When a random solid solution of VSbO₅ (space group C2/c) is calculated with r2SCAN, the mixing energy is 10.7 meV/atom, the interaction parameter is 0.149 eV per shared site, the density is 5.51 g/cm³ and the volume above Vegard's law is 0.3 %.